DFT results

Within HSE, Ba4Sr3O12 in C2/c, No. 15 is found to have a cell volume of 1281 Å³, a number of formula units Z of 4 and a volume per atom of 16.86 Å³.
Within r2SCAN+U, nickel tantalate in Pbcn, No. 60 is found to have a unit cell volume of 401.8 Å³ and a number of atoms in the cell of 36.
Within GGA-PBE, Ga3Cr2Y in P6/mmm, No. 191 is found to have a cell volume of 321.3 Å³ and a number of atoms in the cell of 18.
Within rev-vdW-DF2, Tl4Ca4S4BrCl3 in R3m, No. 160 is found to have a conventional cell volume (hexagonal axes) of 1350 Å³ and a number of atoms in the cell of 48.
Within r²SCAN, Ni3Sn4 in C2/m is found to have a volume of the unit cell (14 atoms) of 248.3 Å³.
zinc-blende scandium(III) nitride was studied in r²SCAN, where its unit-cell volume (Z = 4) equals 116.5 Å³.
Within r²SCAN, PuPt3K2O12 in R-3m, No. 166 is found to have a unit cell volume (hexagonal axes) of 803.5 Å³ and a number of formula units Z of 3.
Within SCAN+rVV10, Mg2Cd2Se3S in P1 is found to have a volume of the conventional unit cell of 203.8 Å³, a number of formula units Z of 1 and a volume per atom of 25.48 Å³.